With HSE06, we obtain for Rb2PbO3 in Cmc2_1, #36 a theoretical E_gap of 2.72 eV.
Calculations on MnNiCuAl in F-43m with r²SCAN yield a modulus of rigidity (G) of 61.2 GPa, a Young's modulus E of 161 GPa, a ν of 0.32, a density of 6.84 g cm⁻³, an incompressibility K of 148 GPa and a universal elastic anisotropy index of 4.3.
With r²SCAN, we obtain for La8Mg2In in C2/m, #12 an electric field gradient Vzz at Mg of 0.28 ×10²¹ V/m², an EFG asymmetry parameter η at the Mg site of 0.17, a modulus of the magnesium nuclear quadrupole coupling e²Qq/h of 1.35 MHz, a highest nuclear quadrupole resonance frequency of magnesium of 0.404 MHz, an electric field gradient Vzz at In of -2.54 ×10²¹ V/m² and an EFG asymmetry parameter η at the In site of 0.89.
Calculations on CrF3·9H2O in R3, #146 with r²SCAN+U+rVV10 yield an effective hole mass parallel to the ab plane of 50 m₀.